First-principles data

DFT-HSE06 run on Mn3Al2Sn [P-3m1, trigonal] (remark: doubtful: it relaxed to a cell whose proportions differ from the given one's by over 8%) finished: unit cell volume = 108.1 Å³, number of atoms in the cell = 6
DFT-r2SCAN run on CeNiRhSi2 [P4/nmm, tetragonal] finished: cell volume (10 atoms) = 159.8 Å³
RPBE run on chalcopyrite CdSnP2 [I-42d, tetragonal] finished: volume of the conventional unit cell = 432.3 Å³, number of atoms in the cell = 16, volume per atom = 27.02 Å³
DFT-HSE06 run on Cs2Ni2RhSe4 [C2/m] finished: volume of the unit cell = 527.9 Å³, number of formula units Z = 2, volume per atom = 29.33 Å³
DFT-r2SCAN run on GaAl3As2Bi2 [Cm, monoclinic] finished: unit cell volume = 435.5 Å³, number of formula units Z = 2
DFT-HSE06 run on MgTiNi2Bi2 [I-42d, tetragonal] finished: conventional cell volume (Z = 4) = 449.6 Å³
PW91 run on MgZnSe2 [R-3m, rhombohedral] finished: volume of the unit cell (hexagonal axes) = 242.1 Å³, number of formula units Z = 3
r²SCAN+rVV10 run on K2CeCuCl8 [P-1, triclinic] finished: unit cell volume = 337.2 Å³, number of atoms in the cell = 12, volume per atom = 28.10 Å³
PET-OMAD-S (machine-learned potential) run on TaWAl6 [Cmmm, orthorhombic] finished: volume of the conventional unit cell (Z = 2) = 242.3 Å³, volume per atom = 15.15 Å³
MS2 run on LiZrRhPb [F-43m, cubic] finished: volume of the conventional unit cell = 274.0 Å³, number of formula units Z = 4, volume per atom = 17.13 Å³
DFT-r2SCAN run on HgHf2Zr3Ta2O16 [P1, triclinic] finished: volume of the conventional unit cell = 268.6 Å³, number of formula units Z = 1
DFT-PBEsol run on AlN [Fm-3m, cubic] finished: unit cell volume = 66.67 Å³, number of formula units Z = 4
PBE0 run on K2C3O4F6 [Cm, monoclinic] finished: unit cell volume (30 atoms) = 489.3 Å³, volume per atom = 16.31 Å³
DFT-r2SCAN run on CuAlSnSe4 [I-4, tetragonal] finished: cell volume (Z = 2) = 351.5 Å³, volume per atom = 25.11 Å³
DFT-PBEsol run on YBa2Cu3O7 [Pmmm] finished: unit cell volume = 168.4 Å³, number of atoms in the cell = 13, volume per atom = 12.96 Å³
DFT (LDA) run on Rb5SeCl3 [P-62m, hexagonal] finished: cell volume V = 417.9 Å³, number of atoms in the cell = 9, volume per atom = 46.44 Å³
GFN1-xTB (tight binding) run on Ga3Al4As7 [I-4m2, tetragonal] finished: unit-cell volume (Z = 2) = 634.6 Å³, volume per atom = 22.66 Å³
PET-OMat-S (machine-learned potential) run on CoAuInSb [P-1, triclinic] finished: cell volume (16 atoms) = 324.3 Å³, volume per atom = 20.27 Å³
PBEsol, at 300 K with vibrations, on the crystal relaxed again in that run on zinc-blende GaP [F-43m] finished: unit cell volume = 162.0 Å³, number of atoms in the cell = 8
DFT-PBEsol run on CaYSe2 [Fd-3m, cubic] finished: cell volume = 1528 Å³, number of formula units Z = 16
DFT-PBEsol run on MgZn3O4 [P-43m, cubic] finished: unit cell volume = 94.30 Å³, number of atoms in the cell = 8, volume per atom = 11.79 Å³
PET-OMAD-S (machine-learned potential) run on rock-salt CsF finished: volume of the unit cell = 210.2 Å³, number of formula units Z = 4
DFT-PBEsol run on α-GaPO4 finished: unit cell volume (18 atoms) = 233.1 Å³
DFT-r2SCAN run on Ba2PdO3 [Immm, orthorhombic] finished: conventional cell volume (Z = 2) = 210.1 Å³